- cubic HfMo7 (space group Im-3m, #229), Cu as a dilute alloying solute: DFT-r2SCAN Cu solution energy E_sol 1.25 eV, enthalpy of solution of Cu at saturation 1.32 eV, volume change per Cu solute atom -2.6 Å^3, change in heat of solution ΔH_sol on going from the elemental reference to saturation 0.07 eV
- rhombohedral Ti2WRh9 (space group R3m, #160), Cu as a dilute alloying solute: DFT-r2SCAN Cu solution energy E_sol 0.25 eV, enthalpy of solution of Cu at saturation 0.25 eV, volume change per Cu solute atom -1.4 Å^3, change in heat of solution ΔH_sol on going from the elemental reference to saturation 0.00 eV
- orthorhombic Nb5Pt (space group Cmmm, #65), Cu as a dilute alloying solute: DFT-r2SCAN Cu solution energy E_sol 0.04 eV, enthalpy of solution of Cu at saturation 0.07 eV, volume change per Cu solute atom -2.4 Å^3, change in heat of solution ΔH_sol on going from the elemental reference to saturation 0.02 eV
- UBC (space group Cmcm), dilute Cu solute: DFT-r2SCAN Cu solution energy E_sol 1.49 eV, enthalpy of solution of Cu at saturation 1.49 eV, volume change per Cu solute atom 9.5 Å^3, change in heat of solution ΔH_sol on going from the elemental reference to saturation 0.00 eV
- cubic ScZr3N4 (space group Pm-3m, #221), Cu as a dilute alloying solute: DFT-r2SCAN Cu solution energy E_sol 1.04 eV, enthalpy of solution of Cu at saturation 1.04 eV, volume change per Cu solute atom -0.4 Å^3, change in heat of solution ΔH_sol on going from the elemental reference to saturation 0.00 eV